Simulation summary

Task: estimate the GGA-PBE result for BaSrHf2O6 (space group I-42m).
Answer: density 7.80 g/cm³, energy above competing phases 12 meV/atom and cohesive energy 6.82 eV/atom

Q: What does r²SCAN+rVV10 give for LiTlSb2 (space group No. 47)?
A: The density is 7.16 g/cm³, the energy above competing phases is 48 meV/atom, the cohesive energy is 2.60 eV/atom and the states at Fermi level is 0.26 per eV per atom.

Q: What does r²SCAN give for YMgSi (space group No. 139)?
A: The density is 3.59 g/cm³, the energy above competing phases is 30 meV/atom, the cohesive energy is 4.12 eV/atom and the states at Fermi level is 0.35 per eV per atom.

Q: What does r²SCAN+U give for VReCl6 (space group No. 157)?
A: The density is 3.57 g/cm³ and the energy above competing phases is 22 meV/atom.

Task: estimate the r²SCAN result for Rb2Se3 (space group No. 36).
Answer: density 3.93 g/cm³, energy above competing phases -39 meV/atom and cohesive energy 2.78 eV/atom

Task: estimate the r²SCAN result for BaAuBi (space group No. 194).
Answer: density 9.10 g/cm³, cohesive energy 3.51 eV/atom and states at Fermi level 0.04 per eV per atom

Task: estimate the r²SCAN result for KBaPd4Bi4 (space group No. 99).
Answer: density 9.06 g/cm³, energy above competing phases 19 meV/atom, cohesive energy 3.36 eV/atom and states at Fermi level 0.47 per eV per atom

Task: estimate the r²SCAN+rVV10 result for HBr2 (space group No. 12).
Answer: density 3.60 g/cm³, energy above competing phases 5 meV/atom and cohesive energy 1.94 eV/atom

Q: What does GGA-PBE give for TaMoS (space group No. 129)?
A: The density is 9.59 g/cm³, the energy above competing phases is 164 meV/atom, the cohesive energy is 6.31 eV/atom and the states at Fermi level is 0.75 per eV per atom.

Task: estimate the r²SCAN result for wurtzite GaP (space group P63mc).
Answer: density 4.13 g/cm³, energy above competing phases 10 meV/atom and cohesive energy 3.63 eV/atom
When GaP (F-43m) is measured, the cohesive energy is 163 kcal/mol, or 3.53 eV per atom. When GaP (zincblende, F-43m) is measured, the density is 4.13 g/cm³ (300 K).

Q: What does GGA-PBE give for Si(CN2)2 (silicon dicarbodiimide) (space group No. 118)?
A: The density is 1.27 g/cm³ and the cohesive energy is 6.08 eV/atom.

Task: estimate the r²SCAN+rVV10 result for SbSeBr (space group Pnma).
Answer: density 5.37 g/cm³, energy above competing phases -38 meV/atom and cohesive energy 2.82 eV/atom
As measured, it has a density of 5.57 g/cm³ (298 K, X-ray).